| Formula | Symmetry | Method | Result |
|---|---|---|---|
| clinopyroxene ZnSiO<sub>3</sub> | No. 15 | r2SCAN | fixed-lattice dE_CBM/dT at 300 K -0.35 meV/K; ZPR_c at fixed lattice constants -194 meV; phonon-induced CBM shift at T = 300 K in a fixed cell -252 meV |
| monoclinic AlNbO<sub>4</sub> | - | r2SCAN | temperature coefficient of the valence band edge at 300 K (fixed lattice) 0.34 meV/K; shift of the valence band top due to zero-point vibrations in a fixed cell 369 meV; valence band edge shift at 300 K (fixed lattice) 418 meV |
| double perovskite La<sub>2</sub>MgTiO<sub>6</sub> | - | r2SCAN | fixed-lattice dE_CBM/dT at 300 K -0.32 meV/K; ZPR_c at fixed lattice constants -295 meV; phonon-induced CBM shift at T = 300 K in a fixed cell -337 meV |
| InSe<sub>3</sub> | No. 1 | r2SCAN | temperature coefficient of the valence band edge at 300 K (fixed lattice) 0.40 meV/K; shift of the valence band top due to zero-point vibrations in a fixed cell 44 meV; valence band edge shift at 300 K (fixed lattice) 144 meV |
| Al<sub>7</sub>BN<sub>8</sub> | No. 8 | r2SCAN | temperature coefficient of the valence band edge at 300 K (fixed lattice) 0.18 meV/K; shift of the valence band top due to zero-point vibrations in a fixed cell 226 meV; valence band edge shift at 300 K (fixed lattice) 249 meV |
| ordered ZnSe<sub>0.75</sub>S<sub>0.25</sub> | No. 215 | r2SCAN | fixed-lattice dE_CBM/dT at 300 K -0.18 meV/K; ZPR_c at fixed lattice constants -31 meV; phonon-induced CBM shift at T = 300 K in a fixed cell -71 meV |
| orthorhombic BaSiO<sub>3</sub> | - | r2SCAN | fixed-lattice dE_CBM/dT at 300 K -0.57 meV/K; ZPR_c at fixed lattice constants -207 meV; phonon-induced CBM shift at T = 300 K in a fixed cell -319 meV |
| Li2SrNiH6 | C2/m | r2SCAN | fixed-lattice dE_CBM/dT at 300 K -0.15 meV/K; ZPR_c at fixed lattice constants -150 meV; phonon-induced CBM shift at T = 300 K in a fixed cell -175 meV |